Computed values

copper selenite (space group P21/c, #14) by DFT-r2SCAN => hole eff. mass (b direction) 7.9 m_0, mh* along c 14 m_0, mh* normal to the bc plane 26 m_0
FeGa2Se2S2 (space group C2, #5) by DFT-r2SCAN => mh at 2° to [001] 2.1 m_0, hole effective mass at 2° from the normal to the bc plane 30 m_0, hole eff. mass (b direction) 43 m_0
Sr2PtN2 (space group I4/mmm, #139) by DFT-r2SCAN => in-plane (ab) hole effective mass 1.4 m_0, mh* along c 0.36 m_0
zinc indium selenide (space group P-42m, #111) by r2SCAN+rVV10 => in-plane (ab) hole effective mass 0.72 m_0, mh* along c 0.86 m_0
LiBa2GaSe4 (space group P21/m, #11) by r2SCAN+rVV10 => hole eff. mass (b direction) 0.25 m_0, hole effective mass at 2° from the normal to the bc plane 2.1 m_0, mh at 2° to [001] 5.0 m_0
Li2CeAs2 (space group P-3m1, #164) by DFT-r2SCAN => in-plane (ab) hole effective mass 1.6 m_0, mh* along c 1.5 m_0
SmMnSbO (space group P4/nmm, #129) by DFT-r2SCAN => in-plane (ab) hole effective mass 0.35 m_0, mh* along c 14 m_0
RbCdNiCl6 (space group C2, #5) by r2SCAN+U+rVV10 => hole effective mass along a 7.6 m_0, hole eff. mass (b direction) 20 m_0
SiH2SeS (space group P1, #1) by r2SCAN+rVV10 => hole effective mass along a 0.26 m_0, hole effective mass at 2° from the b axis 1.4 m_0
C11H9CdN7O4 (space group P-1) by r2SCAN+rVV10 => mh at 18° to [001] 6.2 m_0, hole effective mass at 8 degrees from the crystallographic a direction 26 m_0, hole mass 18° off the (010) normal 34 m_0
titanium dichloride (space group Pc, #7) by r2SCAN+U+rVV10 => mh* along c 2.3 m_0, hole eff. mass (b direction) 4.8 m_0
LiSr2PuSe4 (space group P2/m, #10) by r2SCAN+rVV10 => hole eff. mass (b direction) 1.2 m_0, mh* along c 4.2 m_0